Computed values

| formula | symmetry | system | theory | result |
|---|---|---|---|---|
| Ac₆OsO₁₂ | R-3, #148 | - | r²SCAN | formation energy from the elements -3.14 eV per atom |
| CaBiCuS₃ | P2₁/m, #11 | - | HSE06+SOC | intrinsic Seebeck coefficient along the direction of highest electrical conductivity at 600 K -86 μV/K; intrinsic Seebeck coefficient along the second most conductive axis at 600 K -1106 μV/K; intrinsic Seebeck coefficient along the second most conductive axis at 900 K -756 μV/K; undoped Seebeck coefficient along the third-best conducting direction at 600 K -981 μV/K; undoped Seebeck coefficient along the third-best conducting direction at 900 K -525 μV/K |
| LiPaCl₆ | C2/m, #12 | - | r2SCAN+rVV10 shifted to the HSE06 gap | refractive index nb at 589 nm 1.86; 589 nm refractive index for polarization 50° off the c-axis 1.91; refractive index n at 32° from [100] (λ = 589 nm) 1.91 |
| ScPdZn | Cmcm | (130) surface, ending in Pd over Sc | r²SCAN | tensile surface stress τ averaged over in-plane directions 1.1 N/m |
| FeGaSbO₆ | C2/c, #15 | - | HSE06 | calculated band gap 1.62 eV |
| GaAs₁₋ₓPₓ (x = 0.1875)/AlₓGa₁₋ₓAs (x = 0.1875) interface on GaAs(001) | - | - | HSE06+SOC | conduction-band offset (Al₀.₁₈₇₅Ga₀.₈₁₂₅As minus GaAs₀.₈₁₂₅P₀.₁₈₇₅) 0.0204 eV; valence-band offset (GaAs₀.₈₁₂₅P₀.₁₈₇₅ minus Al₀.₁₈₇₅Ga₀.₈₁₂₅As) 0.0542 eV; calculated bandgap of GaAs₀.₈₁₂₅P₀.₁₈₇₅ 1.46 eV; calculated bandgap of Al₀.₁₈₇₅Ga₀.₈₁₂₅As 1.53 eV |
| MnNiRhSn | F-43m, #216 | - | r²SCAN | on-site magnetic moment m_Mn 3.96 μ_B; on-site magnetic moment m_Ni 0.57 μ_B; on-site magnetic moment m_Rh 0.43 μ_B |
| BiMgO3 | P21/c | holes | HSE06+SOC | Seebeck coefficient (1e+18 cm⁻³ doping, 300 K) 662 μV/K; Seebeck coefficient (1e+19 cm⁻³ doping, 300 K) 464 μV/K; Seebeck coefficient (1e+20 cm⁻³ doping, 300 K) 266 μV/K; Seebeck coefficient (1e+21 cm⁻³ doping, 300 K) 87 μV/K |